According to DFT (r2SCAN), Sc3Pd2Au5Zn4 (R-3m) has a volume of the conventional unit cell (hexagonal axes) of 700.1 Å³, a number of formula units Z of 3 and a volume per atom of 16.67 Å³.

According to DFT (r2SCAN), Ti2Mn4Pd3 (P4/nmm) has a unit cell volume (18 atoms) of 272.7 Å³.

According to DFT (PBEsol), BaAgAu2Zn (I-4m2) has a volume of the conventional unit cell (Z = 2) of 228.1 Å³.

At the r2SCAN+rVV10 level, XeBr2 (I4/mmm) shows a cell volume (Z = 2) of 269.3 Å³.

According to DFT (r2SCAN), MoCrB4 (R3m) has a unit cell volume (hexagonal axes) of 151.9 Å³ and a number of atoms in the cell of 18.

At the DFT (r2SCAN) level, YSbSe (I4/mmm) shows a unit cell volume (12 atoms) of 305.8 Å³.

At the hybrid DFT (HSE06) level, HfCuNi3Zn (R3m) shows a volume of the conventional unit cell (hexagonal axes, Z = 3) of 231.5 Å³ and a volume per atom of 12.86 Å³.

At the r2SCAN+rVV10 level, BaGeO2Te (Pma2) shows a cell volume (Z = 2) of 241.5 Å³ and a volume per atom of 24.15 Å³.